First-principles data

Task: estimate the DFT-r2SCAN result for Co5 Cr2 Ni4 in C2/m, no. 12.
Answer: distance to the convex hull 126 meV per atom, E_coh per atom 4.37 eV per atom, D(EF) 0.88 per eV per atom, γ_band 22.7 mJ/(mol K²) and ρ_calc 8.60 g/cm3

Task: estimate the r2SCAN+rVV10 result for As1 Ba2 Bi1 Ga1 in P21/m, no. 11.
Answer: distance to the convex hull 68 meV per atom, E_coh per atom 3.60 eV per atom, D(EF) 0.43 per eV per atom, γ_band 5.15 mJ/(mol K²), ρ_calc 5.86 g/cm3 and formation enthalpy with spin-orbit coupling -0.976 eV per atom

Q: What does r2SCAN+rVV10 give for Ba2Hg3Sb2 in C2/m?
A: The distance to the convex hull is 6 meV per atom, the E_coh per atom is 2.50 eV per atom, the D(EF) is 0.05 per eV per atom, the γ_band is 0.77 mJ/(mol K²), the ρ_calc is 8.46 g/cm3 and the formation enthalpy with spin-orbit coupling is -0.763 eV per atom.

Q: What does r2SCAN+rVV10 give for amorphous Si84Al10P6 oxide (remark: a learned potential made the glass; the cells have voids)?
A: The phonon entropy Sph (T = 300 K) is 1.68 k_B per atom and the zero-point energy per atom is 104 meV per atom.

Task: estimate the PBEsol+DMFT result for Nb3 Ta4 in P6/mmm, no. 191 ((0001) biaxial strain, ε = -3.6%).
Answer: Sommerfeld coefficient 11.424 mJ/(mol K²)

Task: estimate the DFT-r2SCAN result for Ag5 Ga1 Pd6 in Immm, no. 71.
Answer: distance to the convex hull 6 meV per atom, E_coh per atom 3.70 eV per atom, D(EF) 0.24 per eV per atom, γ_band 6.7 mJ/(mol K²) and ρ_calc 10.92 g/cm3

Task: estimate the PBEsol+DMFT result for the (110) facet of Co4 Ni1 Pt1 in Pmm2, no. 25 (4.1 Å thick).
Answer: Sommerfeld coefficient 134.28 mJ/(mol K²)

Q: What does PBEsol+DMFT give for Mo2 O3 in R-3c, no. 167?
A: The Sommerfeld coefficient is 1.220 mJ/(mol K²).

Task: estimate the r2SCAN+U result for Cr1 Mg1 O8 P2 Sr1 in P-1, no. 2.
Answer: heat capacity at 50 K and constant volume 31 J/(mol K), heat capacity at 100 K and constant volume 91 J/(mol K), heat capacity at 200 K and constant volume 172 J/(mol K), heat capacity at 298 K and constant volume 218 J/(mol K), heat capacity at 600 K and constant volume 285 J/(mol K) and heat capacity at 1000 K and constant volume 308 J/(mol K)

Task: estimate the r2SCAN+rVV10 result for glassy 48SnO2·34ZnO·18WO3 (remark: a learned potential made the glass).
Answer: phonon entropy Sph (T = 300 K) 2.54 k_B per atom and zero-point energy per atom 67.8 meV per atom

Task: estimate the r2SCAN+rVV10 result for glassy As49Te51 (remark: a learned potential made the glass).
Answer: phonon entropy Sph (T = 300 K) 5.51 k_B per atom and zero-point energy per atom 21.6 meV per atom

Task: estimate the DFT-r2SCAN result for ScPd5Se in P4/mmm.
Answer: distance to the convex hull 30 meV per atom, E_coh per atom 4.49 eV per atom, D(EF) 0.52 per eV per atom, γ_band 8.61 mJ/(mol K²) and ρ_calc 9.47 g/cm3

Task: estimate the PBEsol+DMFT result for Al2 Co1 Fe2 Ga2 in Fmmm, no. 69 (1:1 superlattice).
Answer: Sommerfeld coefficient 7.735 mJ/(mol K²)

Task: estimate the DFT-r2SCAN result for Ca2 Mn1 Rh2 in C2/c, no. 15.
Answer: distance to the convex hull 0.0 meV per atom, E_coh per atom 4.07 eV per atom, D(EF) 0.42 per eV per atom, γ_band 4.95 mJ/(mol K²) and ρ_calc 5.43 g/cm3

Q: What does r2SCAN+rVV10 give for amorphous Hf72Sr28 oxynitride with 29% N (remark: a learned potential made the glass)?
A: The phonon entropy Sph (T = 300 K) is 2.72 k_B per atom and the zero-point energy per atom is 62.3 meV per atom.

Task: estimate the DFT-r2SCAN result for In1 Ir4 Se8 in F-43m, no. 216.
Answer: distance to the convex hull 35 meV per atom, E_coh per atom 4.34 eV per atom, D(EF) 0.64 per eV per atom, γ_band 19.6 mJ/(mol K²), ρ_calc 8.38 g/cm3 and formation enthalpy with spin-orbit coupling -0.415 eV per atom

Q: What does r2SCAN+U+rVV10 give for Mo1 O5 V1 in P4/n, no. 85?
A: The heat capacity at 50 K and constant volume is 18.9 J/(mol K), the heat capacity at 100 K and constant volume is 53.9 J/(mol K), the heat capacity at 200 K and constant volume is 100.8 J/(mol K), the heat capacity at 298 K and constant volume is 125.3 J/(mol K), the heat capacity at 600 K and constant volume is 156.8 J/(mol K) and the heat capacity at 1000 K and constant volume is 167.3 J/(mol K).

Q: What does r2SCAN+rVV10 give for Ba2SnS4 in P21/c?
A: The vib. entropy (50 K) is 42.0 J/(mol K), the vib. entropy (100 K) is 104.3 J/(mol K), the vib. entropy (200 K) is 197.4 J/(mol K), the vib. entropy (298 K) is 260.4 J/(mol K), the vib. entropy (600 K) is 378.0 J/(mol K) and the vib. entropy (1000 K) is 466.2 J/(mol K).

Task: estimate the DFT-r2SCAN result for FeNiRh2 in P4/mmm.
Answer: distance to the convex hull 36 meV per atom, E_coh per atom 5.14 eV per atom, D(EF) 0.95 per eV per atom, γ_band 8.92 mJ/(mol K²) and ρ_calc 10.41 g/cm3

Task: estimate the DFT-r2SCAN result for Co6 Hf1 Mn6 in Immm, no. 71.
Answer: distance to the convex hull 168 meV per atom, E_coh per atom 4.24 eV per atom, D(EF) 0.63 per eV per atom, γ_band 19.4 mJ/(mol K²), ρ_calc 8.35 g/cm3 and formation enthalpy with spin-orbit coupling -0.079 eV per atom

Task: estimate the DFT-r2SCAN result for Pd1 Ta4 W3 in Pmmm, no. 47.
Answer: distance to the convex hull 63 meV per atom, E_coh per atom 7.59 eV per atom, D(EF) 0.76 per eV per atom, γ_band 14.24 mJ/(mol K²), ρ_calc 17.14 g/cm3 and formation enthalpy with spin-orbit coupling -0.108 eV per atom

Task: estimate the DFT-r2SCAN result for Sr2BiI in R-3m.
Answer: lowest q = 0 optical phonon frequency ν_opt (minus sign if imaginary) 46.44 cm-1, coefficient of linear expansion at 300 K averaged over the three principal axes 24.23 10⁻⁶/K, α⊥c(300 K) 20.06 10⁻⁶/K, linear thermal expansivity along c at 300 K 32.56 10⁻⁶/K, mode-averaged Grüneisen parameter at T = 300 K 1.635 and Cp at 300 K 101.88 J/(mol K)

Task: estimate the a learned potential, harmonic, on a structure that the potential relaxed and DFT didn't result for CrTiSbO6 in P-421m.
Answer: edge ratio ν_high/ν_low of the lowest-lying vibrational band gap predicted by an ML potential (1 for a gapless spectrum) 1.04, MLIP zero-point energy E_ZPE 78.3 meV per atom and harmonic lattice entropy at 298 K from ML force field phonons 135.0 J/(mol K)

Q: What does PBEsol+DMFT at 600 K with a fixed double counting give for Ba2 Ir1 Sr1 in Immm, no. 71?
A: The DMFT magnetic-ion character of the band-edge states (lesser of the two edge values, 0 if there is no gap or a broad band defines it) is 0.00 % and the electronic heat capacity coefficient by DMFT is 7.2 mJ/(mol K²).